Simulation summary

Task: estimate the r²SCAN+rVV10 result for rutile IrO$_2$ (110) deposited on rhombohedral HgIn (11$\bar{2}$0).
Answer: ideal work of separation 2.13 J/m², minimum distance across the interface d$_{min}$ 2.13 Å and ΔΦ (IrO$_2$ relative to HgIn) 2.04 eV